DFT results

Compound  Symmetry  Method  Weighted electron mobility, the mobility times the density-of-states mass to the power 3/2 [cm²/(V s)]  Electron mobility along c, where the crystal is tetragonal, trigonal or hexagonal [cm²/(V s)]
1T-platinum disulphide  P-3m1  PBEsol, with HSE06's band energies  640  320